Simulation summary

When NdAlTeO6 in P312 is calculated with GGA-PBEsol, the unit-cell volume is 113.2 Å³ and the number of formula units Z is 1.
We ran rSCAN on Sc2GaN3 in P-3m1 and found that its volume of the conventional unit cell (Z = 1) is 64.38 Å³ and its volume per atom is 10.73 Å³.
We ran GGA-PBEsol on Cd3Zn3S5Se in P3m1 and found that its volume of the conventional unit cell is 269.7 Å³, its number of formula units Z is 1 and its volume per atom is 22.48 Å³.
When Li2(N3)Cl in Pmc21 is calculated with GGA-PBE, the conventional cell volume (12 atoms) is 238.3 Å³ and the volume per atom is 19.86 Å³.
When VMoTaO6 in P-421m is calculated with MACE-MPA-0 (machine-learned potential) (remark: doubtful: it relaxed to a cell whose proportions differ from the given one's by over 8%), the volume of the unit cell (Z = 2) is 212.7 Å³.
We ran r²SCAN on CsNa2VO4 in I-42m and found that its volume of the conventional unit cell (16 atoms) is 267.2 Å³.
We ran GGA-PBE on Ti6NbN7 in R-3m and found that its cell volume (hexagonal axes) is 409.7 Å³, its number of formula units Z is 3 and its volume per atom is 9.755 Å³.
When Ge2SSe in P21/m is calculated with rev-vdW-DF2, the volume of the conventional unit cell is 178.5 Å³ and the number of atoms in the cell is 8.
We ran WC on MgBiSeS in R3m and found that its unit-cell volume (hexagonal axes) is 276.2 Å³ and its number of atoms in the cell is 12.
When Na2Ti2Sb2O in I4/mmm is calculated with BLYP, the unit cell volume is 301.6 Å³ and the number of atoms in the cell is 14.
We ran PET-OMAD-S (machine-learned potential) on CaGa2As2 in R-3m and found that its unit cell volume (hexagonal axes, Z = 3) is 339.1 Å³ and its volume per atom is 22.60 Å³.
We ran PET-MAD-S 1.6 (machine-learned potential) on W9Zr in P-6m2 and found that its volume of the conventional unit cell is 167.7 Å³ and its number of formula units Z is 1.
When 4H-Au is calculated with TPSS, the cell volume (4 atoms) is 69.83 Å³ and the volume per atom is 17.46 Å³.
When D022-MgAl3 in I4/mmm is calculated with r²SCAN, the volume of the unit cell is 138.7 Å³ and the number of atoms in the cell is 8.
We ran GGA-PBEsol on Ni5Au3In4 in P3m1 and found that its unit cell volume (12 atoms) is 183.9 Å³ and its volume per atom is 15.32 Å³.
When CaFCl in P63/mmc is calculated with GGA-PBE, the unit cell volume is 112.4 Å³ and the number of atoms in the cell is 6.
When RbIrS2 in R-3m is calculated with WC, the volume of the conventional unit cell (hexagonal axes) is 246.5 Å³ and the number of formula units Z is 3.
When WTiO4 in Cmmm is calculated with GGA-PBE, the unit cell volume is 132.8 Å³ and the number of formula units Z is 2.
We ran GGA-PBEsol on NbWAu2 in Pmmm and found that its unit cell volume (4 atoms) is 65.73 Å³.
When BaFe2Si2O8 in P321 is calculated with r2SCAN+U, the volume of the conventional unit cell is 203.1 Å³ and the number of formula units Z is 1.
When Cu4ZnCoPb2Se8 in Amm2 is calculated with GGA-PBEsol, the conventional cell volume (32 atoms) is 731.0 Å³ and the volume per atom is 22.84 Å³.
When Ca2MoO5 in C2 is calculated with HSE06, the volume of the conventional unit cell is 241.8 Å³, the number of atoms in the cell is 16 and the volume per atom is 15.11 Å³.
We ran r2SCAN-L on Al4Te3S in Pm-3m and found that its cell volume V (8 atoms) is 185.1 Å³.
When CrAmS3 in Pnma is calculated with r²SCAN, the conventional cell volume (Z = 4) is 378.8 Å³.